Simulation summary

LDA gives tetragonal PbHgSe₂ (P-4m2) a unit-cell volume of 132.3 Å³ and a number of formula units Z of 1. r²SCAN predicts that tetragonal RbKSrWO₅ (P4/nmm) has a unit-cell volume of 305.1 Å³ and a number of atoms in the cell of 18. HSE gives Ba2Fe2OSe2Cl2 (I4/mmm) a unit-cell volume of 405.6 Å³, a number of formula units Z of 2 and a volume per atom of 22.53 Å³. r²SCAN gives monoclinic Y₂ScIn₃N₆ (C2) a unit-cell volume of 315.9 Å³ and a number of formula units Z of 2.